SrLaAlS₄ [P2₁/m]; r²SCAN (remark: has imaginary modes; without LO-TO splitting); maximum zone-center phonon frequency (no LO-TO splitting): 491 cm-1
SrGeF [R-3m], (11-20) slab, 8.1 Å film; GGA-PBEsol; valence band maximum below the vacuum level: 3.30 eV
blossite (copper pyrovanadate), (310) slab; r²SCAN (remark: perhaps lowered by a distortion); surface formation energy: 0.57 J/m^2
NiScON [P4/mmm]; r2SCAN shifted to the HSE06 gap; calculated optical absorption onset relative to E_g: 0.45 eV; photon energy at which the direct absorption coefficient reaches 10 μm⁻¹: 3.02 eV; direct contribution to the absorption coefficient at 589 nm: 0.015 per μm; theoretical maximum power conversion efficiency of a 0.5 μm thick solar cell from direct absorption: 11.1 %
CoGaGe [P4/nmm]; PBEsol+DMFT; calculated energy gap: 0.00 eV
WMo3S2Se6 [P3m1]; r2SCAN+D3(BJ); average volume per atom: 19.8 Å^3/atom
InGaAsP [R3m], at 300 K; r2SCAN+rVV10; phonon frequency below which 50% of the heat is carried for a grain size of 100 nm: 64 cm-1; phonon frequency below which 90% of the heat is carried for a grain size of 100 nm: 132 cm-1
lanthanum indate [P6₃/mmc]; r2SCAN+D3(BJ) (remark: without LO-TO splitting); maximum zone-center phonon frequency (no LO-TO splitting): 642 cm-1
ordered Sc₀.₅Al₀.₅N [Pmc2₁], Al-on-N antisite, site 2a at 0 0.18 0.56; DD-RSH-CAM (remark: further charges may be stable); (3+/4+) defect level above the top of the valence band: 2.08 eV; (3+/4+) defect level below the bottom of the conduction band: 2.62 eV; (2+/3+) defect level above the top of the valence band: 2.76 eV; (2+/3+) defect level below the bottom of the conduction band: 1.93 eV; (0/2+) defect level above the top of the valence band: 3.28 eV; (0/2+) defect level below the bottom of the conduction band: 1.41 eV
HgZn2BeTe4 [P-4m2], interstitial H; the study of a defect (r2SCAN+rVV10, against HSE06's band edges); ΔH_f of the defect at E_F = E_VBM + E_g/2 in its most favorable growth limit: 1.67 eV
Ti₅RuFe₄ [P4/mmm], +2.4% uniaxial strain along [110]; r²SCAN; a: 2.991 Å; lattice parameter c: 14.78 Å; theoretical density: 7.086 g/cc; mean nearest-neighbour distance: 2.544 Å; minimum first-shell coordination distance d_min of Ru: 2.595 Å; longest Ru bond length in the first coordination shell: 2.654 Å
NbSeS [P63mc]; r2SCAN+rVV10; calculated lowest direct bandgap: 0.29 eV
BaMo₃Te₃ [P6₃/m]; r2SCAN+rVV10; worst-axis ρ_0λ: 117 ×10⁻¹⁶ Ω m²
Ruddlesden-Popper SrLa₂Al₂O₇; HSE; average volume per atom: 12.0 Å^3/atom
Cs₂HfF₄Br₂ [C2/m]; TM (remark: doubtful: it relaxed to a cell whose proportions differ from the given one's by over 8%); average volume per atom: 25.6 Å^3/atom
Y₄MgFe [C2/m]; r²SCAN; occupation n_4d per Y atom: 2.2; centre of gravity of the occupied Y 4d states with respect to the Fermi energy: -1.19 eV; occupation n_3d per Fe atom: 6.8; centre of gravity of the occupied Fe 3d states with respect to the Fermi energy: -2.42 eV
RbP15 [P-1]; HSE; bandgap calculated with spin–orbit coupling (SOC): 2.01 eV
Zn2Sn2SbP3 [C2]; r2SCANh; calculated lowest direct bandgap: 1.15 eV; bandgap calculated with spin–orbit coupling (SOC): 1.09 eV; theoretical density: 4.94 g/cc; energy relative to competing phases: 35 meV atom⁻¹
monolayer MoSe2 on TiTe2; r2SCAN+rVV10 with HSE06 band edges (remark: this method failed a lab check: a barrier's change between two contacts, against spectra); Schottky barrier to the conduction band: 1.14 eV; Schottky barrier to the valence band: 0.663 eV
LiCdWF₈ [I-4]; r2SCAN+U; absolute difference between majority- and minority-spin VBM energies: 2.36 eV; CBM offset between the two spin channels: 0.20 eV
Ni₃(PO₄)(P₂O₇) [P2₁/c], (100) slab; r²SCAN; surface formation energy: 0.45 J/m^2
film of ScNiSb(110) on SrN₆(011); r2SCAN+rVV10 with HSE06 band edges; VBO (ScNiSb relative to SrN₆): 3.78 eV; CBO (ScNiSb relative to SrN₆): -0.77 eV
Ba₄LaBi₃O₁₂ [Im-3m]; HSE; calculated energy gap: 0.00 eV
BaMnP₂O₇ [P-1]; HSE; size of the largest magnetic moment inside any manganese atomic sphere: 4.20 μB